We ran rVV10+SOC on NaGeI3 (Pm-3m) and found that its unit cell volume is 204.5 Å³ and its number of atoms in the cell is 5.
We ran GGA-PBE on O6Sn2TiZr (Amm2) and found that its cell volume is 291.1 Å³ and its number of formula units Z is 2.
When Li4OsH6 (R-3c) is calculated with r²SCAN, the unit-cell volume (hexagonal axes) is 586.1 Å³, the number of atoms in the cell is 66 and the volume per atom is 8.880 Å³.
We ran r²SCAN+U+rVV10 on K2HfMo2O9 (P42/m) and found that its volume of the unit cell is 647.4 Å³ and its number of atoms in the cell is 28.
When trirutile cobalt tantalate is calculated with r²SCAN+U, the unit-cell volume (18 atoms) is 206.6 Å³.
When NbW5Mo6 (Immm) is calculated with PET-OMat-S (machine-learned potential), the unit cell volume (Z = 2) is 387.0 Å³.
When platinum ditelluride (P-3m1) is calculated with optB88-vdW, the unit cell volume (Z = 1) is 77.61 Å³.
When AuHfNi4 (F-43m) is calculated with HSE, the unit cell volume (Z = 4) is 308.3 Å³ and the volume per atom is 12.84 Å³.
We ran GGA-PBEsol on Cu4Sn (R-3m) and found that its cell volume (hexagonal axes) is 215.0 Å³, its number of atoms in the cell is 15 and its volume per atom is 14.33 Å³.
We ran rev-vdW-DF2 on boron nitride (Fmm2) and found that its unit cell volume (8 atoms) is 71.58 Å³ and its volume per atom is 8.947 Å³.
We ran GGA-PBEsol on AgIr2Sc3 (P-3m1) and found that its volume of the conventional unit cell (Z = 1) is 102.6 Å³.
We ran GGA-PBEsol on thallium carbonate (C2/m) and found that its unit cell volume is 426.3 Å³ and its number of atoms in the cell is 24.
When Cu3Si (I4/mmm) is calculated with HSE, the volume of the conventional unit cell is 95.82 Å³ and the number of formula units Z is 2.
When Ag2GeS4Zn (I-42m) is calculated with LDA, the conventional cell volume (16 atoms) is 324.9 Å³.
We ran GGA-PBEsol on PdRh3 (P4/mmm) and found that its unit-cell volume (Z = 1) is 55.08 Å³.
When InSe6Ta3 (P-62m) is calculated with r²SCAN, the unit cell volume is 259.7 Å³ and the number of atoms in the cell is 10.
We ran GGA-PBEsol on AuSn (I4/mmm) and found that its volume of the conventional unit cell (Z = 4) is 181.7 Å³.
When Pr2Sn3Bi (Amm2) is calculated with r²SCAN, the cell volume V (12 atoms) is 351.6 Å³ and the volume per atom is 29.30 Å³.
When CsCl-type LuPd (Pm-3m) is calculated with vdW-DF-cx, the cell volume V is 39.08 Å³, the number of atoms in the cell is 2 and the volume per atom is 19.54 Å³.
When AgAu3In4O8 (Imm2) is calculated with MACE-MPA-0 (machine-learned potential), the unit cell volume is 498.7 Å³ and the number of formula units Z is 2.
We ran rev-vdW-DF2 on Al4LuNb (F-43m) and found that its unit cell volume is 414.4 Å³ and its number of formula units Z is 4.
We ran r²SCAN on B2 AgYb and found that its conventional cell volume is 47.32 Å³, its number of formula units Z is 1 and its volume per atom is 23.66 Å³.
When PdPt5Yb2 (I4/mmm) is calculated with GGA-PBEsol, the conventional cell volume (16 atoms) is 263.5 Å³ and the volume per atom is 16.47 Å³.
We ran MACE-MPA-0 (machine-learned potential) on Hf2O8SiZr (Pmm2) and found that its unit cell volume is 131.9 Å³ and its number of atoms in the cell is 12.
When Ca2Mg3Pd (R-3m) is calculated with r²SCAN, the volume of the conventional unit cell (hexagonal axes, Z = 3) is 442.8 Å³ and the volume per atom is 24.60 Å³.
When BaHg2 (Imma) is calculated with r²SCAN, the conventional cell volume (Z = 4) is 380.9 Å³.
When AuNi2Pb (P4/mmm) is calculated with r²SCAN, the unit-cell volume (Z = 1) is 61.18 Å³.
When Pb3Sn3S3Te2Se (Cm) is calculated with GGA-PBEsol, the conventional cell volume is 660.4 Å³ and the number of atoms in the cell is 24.
When CdInLiSe3 (P1) is calculated with r²SCAN+D4, the unit cell volume (Z = 1) is 160.4 Å³.
We ran PET-OMat-S (machine-learned potential) on WC-type NbN (P-6m2) and found that its unit cell volume is 22.22 Å³, its number of atoms in the cell is 2 and its volume per atom is 11.11 Å³.
We ran r²SCAN+rVV10 on Na3Se4V (I-43m) and found that its volume of the conventional unit cell (16 atoms) is 384.8 Å³.
When In2BP3 (Imm2) is calculated with GGA-PBEsol, the cell volume V is 238.0 Å³ and the number of formula units Z is 2.